First-principles data

Task: estimate the PET-OMAD-S (machine-learned potential) result for monoclinic SnGe2Se3 (#8).
Answer: unit cell volume (Z = 2) 282.7 Å³

Q: What does DFT-r2SCAN give for cubic LiNiGaAl (#216)?
A: The cell volume V (16 atoms) is 197.9 Å³.

Q: What does DFT-r2SCAN give for monoclinic Ga8Sn2O15 (#15)?
A: The unit cell volume (100 atoms) is 1049 Å³.

Task: estimate the DFT-r2SCAN result for Ru6GeSi2 (P-62m).
Answer: volume of the unit cell (9 atoms) 123.1 Å³